Crystal; Symmetry; Case; Method; Average volume per atom [A^3/atom]
Ta3V2Al6; Cmmm; -; PET-OMAD-S (machine-learned potential); 15.4
rubidium hydrosulfide; P21/m; (010) in-plane biaxial strain of -1.5%; r²SCAN+D3(BJ)-ATM; 25.4
TiMnPtZn; I-4m2; -; GGA-PBEsol; 13.8
InTeS; P21/c; -; r²SCAN+rVV10; 27.6